Simulation summary

A (01-1) slab of Ca4ZrTi3Si4O20 [P-1] (outermost layer O, subsurface O and Ca2Si2O2) was studied in r2SCAN, where its surface energy per unit area equals 1.3 J/m2.
Experimentally, AlTaO4 (alumotantite, Pbcn) has a density of 7.47 g/cm³. AlTaO4 [C2/m] was studied in r2SCAN, where its G equals 87.6 GPa, its Young's modulus of elasticity equals 229 GPa, its Poisson's ratio ν equals 0.31, its volumetric mass density equals 6.41 g/cc, its B equals 201 GPa and its universal anisotropy equals 0.45.
Within r2SCAN, In substituting for Ag in Sr7Ag3 [P63mc] (1 in 12) is found to have a unit-cell parameter a of 11.37 Å, a c of 7.338 Å, an average distance from the dopant site to its 6 nearest neighbors of 3.392 Å and a lattice volume change on a per-atom basis of 0.698 %.
YMg5Au6 [P2/m] was studied in r2SCAN, where its ρλ product along the least favorable axis equals 15.0 ×10⁻¹⁶ Ω m².
SiTe [Cm] was studied in r²SCAN + spin-orbit coupling (remark: The undoped crystal's own electrons and holes change the coefficient by 10 μV/K or more up to 10¹⁸ per cm³ at 600 K and up to 10¹⁹ at 900 K, and the second set's often at heavier doping and lower temperature too. Those values, of which some even have their sign reversed, hang on the gap, and on giving electrons and holes the same relaxation time. r2SCAN usually makes a gap too narrow. HSE06 gives these bands a gap of 0.92 eV), where its largest principal value of the undoped σ/τ tensor at 300 K equals 5.4e-05 ×10¹⁸ per Ω m s, its largest principal value of the undoped σ/τ tensor at 600 K equals 0.064 ×10¹⁸ per Ω m s, its largest principal value of the undoped σ/τ tensor at 900 K equals 0.87 ×10¹⁸ per Ω m s, its undoped conductivity-to-relaxation-time ratio in the second most conductive principal direction at 300 K equals 1.5e-05 ×10¹⁸ per Ω m s, its undoped conductivity-to-relaxation-time ratio in the second most conductive principal direction at 600 K equals 0.019 ×10¹⁸ per Ω m s and its undoped conductivity-to-relaxation-time ratio in the second most conductive principal direction at 900 K equals 0.26 ×10¹⁸ per Ω m s.
Within r2SCAN, Pt3Sb [I4/mmm] is found to have an interband part of Im ε(ω) at a photon energy of 0.5 eV of 14, an interband part of Im ε(ω) at a photon energy of 0.75 eV of 18, an interband part of Im ε(ω) at a photon energy of 1 eV of 24, an interband part of Im ε(ω) at a photon energy of 1.25 eV of 31, an interband part of Im ε(ω) at a photon energy of 1.5 eV of 38 and an interband part of Im ε(ω) at a photon energy of 2 eV of 45.
Ti2Ir4Ni2B [I4/mmm] was studied in r2SCAN, where its computed E_gap equals 0.0 eV.
La2Cu4AuSn3 [P-4m2] was studied in r2SCAN, where its La 5d PDOS at E_F (states/eV/La atom) equals 0.84, its La 4f PDOS at E_F (states/eV/La atom) equals 0.094, its Cu 3d PDOS at E_F (states/eV/Cu atom) equals 0.10, its Au 5d PDOS at E_F (states/eV/Au atom) equals 0.078, its Sn 5s PDOS at E_F (states/eV/Sn atom) equals 0.024 and its Sn 5p PDOS at E_F (states/eV/Sn atom) equals 0.39.
Hg vacancy in Hg2CdSe3 [Cc] (site 4a at 0.0 0.08 0.0) was studied in r²SCAN+rVV10 with HSE06 band edges (remark: further charges may be stable), where its (2+/0) defect level above the top of the valence band equals 0.14 eV, its (2+/0) defect level below the bottom of the conduction band equals 0.23 eV, its (0/2-) defect level above the top of the valence band equals 0.27 eV and its (0/2-) defect level below the bottom of the conduction band equals 0.11 eV.
Within r2SCAN, Nb3WMo [C2/m] is found to have a 4d orbital population per Nb atom (occupied states) of 4.2, an E_F-referenced center of mass of the occupied Nb 4d partial DOS of -1.97 eV, a 5d orbital population per W atom (occupied states) of 4.9, an E_F-referenced center of mass of the occupied W 5d partial DOS of -2.01 eV, a 4d orbital population per Mo atom (occupied states) of 5.3 and an E_F-referenced center of mass of the occupied Mo 4d partial DOS of -1.93 eV.
Within r²SCAN+rVV10, cubic NiAl (110) on top of chalcopyrite MgGeP2 (101) is found to have a shortest film–substrate distance of 2.17 Å and a dipole potential step across the interface of 0.93 eV.
CsAc2AgS4 [Cmcm] was studied in r²SCAN+rVV10, where its average Bader volume of Cs equals 37.0 Å3, its average Bader volume of Ag equals 21.2 Å3, its average Bader volume of Ac equals 25.1 Å3 and its average Bader volume of S equals 33.3 Å3.
Within r2SCAN, Sn4SSeTe2 [C2/m] is found to have a mean bond length between the Sn site and its 6 nearest neighbours of 3.073 Å.
Within HSE06, KNa2Sn2Cl7 [Imm2] is found to have a computed minimum direct energy gap of 2.50 eV, a computed band gap including spin-orbit coupling of 2.34 eV and a computed smallest direct gap including spin–orbit coupling (SOC) of 2.34 eV.
MnRh3Sb4 [Pbam] was studied in r²SCAN+rVV10, where its magnetic moment per atom equals 0.0 μ_B/atom.
Within r2SCAN, GeBr2 [R-3m] is found to have a computed E_gap of 2.5 eV.
Within HSE06, a random alloy of Ga0.933Ru0.067Sb [F-43m] is found to have a computed E_gap of 0.6 eV.
Within PBEsol, MgMoN2 [P63/mmc] ((0001) in-plane biaxial strain of -1.5%) is found to have a (0001) out-of-plane strain of 0.545 %.
Within r²SCAN+rVV10, Ba2ZnAs2 [Ibam] is found to have a m*_DOS (electrons) of 0.60 m_0, an effective conduction band density of states (300 K) of 1.2e+19 per cm³, a ΔE to next CB of 0.06 eV, an effective mass of holes of 0.56 m_0, a hole density-of-states effective mass of 3.2 m_0 and a 300 K effective density of valence-band states N_V of 1.4e+20 per cm³.
Within r2SCAN, a (010) slab of MgY3Ir2RhZn2 [Amm2] (film 18.5 angstroms in thickness) is found to have an average nearest-neighbor distance of 2.704 Å, a film thickness t from the outermost nuclear positions of 17.32 Å and a minimum atomic pair distance r_min of 2.548 Å.
Within r²SCAN with HSE06 band edges, LaPt2 on top of diamond (001) (remark: this method failed its lab check) is found to have an n-type SBH of 3.98 eV and a p-type SBH of 1.31 eV.
CoAl2 [Fm-3m] was studied in r2SCAN, where its volume per atom equals 15 Å³ per atom.
Within r²SCAN+rVV10, C6H4Ag2N4 [P21/c] is found to have an effective mass of electrons in the layer plane of 1.6 m_0, a m*_DOS (electrons) of 2.6 m_0, an effective conduction band density of states (300 K) of 1e+20 per cm³, a ΔE to next CB of 0.19 eV, an effective mass of holes of 2.9 m_0 and an in-plane m_h* of 2.1 m_0.
Within r2SCAN, Ni3RhGe8 [Pm-3m] is found to have a computed E_gap of 0.0 eV.